Cu1 S2 Zn1 (space group P-4m2) by r²SCAN -> conventional cell volume 146.8 Å³, number of formula units Z 2, volume per atom 18.35 Å³
Ag3 Ni1 O6 (space group Cmmm) by GGA-PBEsol -> unit cell volume (Z = 2) 244.2 Å³, volume per atom 12.21 Å³
Cs2 Na2 Se1 Te1 (space group P4mm) by PBEsol+SOC -> unit cell volume 214.9 Å³, number of formula units Z 1
beta-GaSe (space group P63/mmc) by PET-OMat-S+D3(BJ) (machine-learned potential) -> volume of the unit cell (Z = 4) 196.4 Å³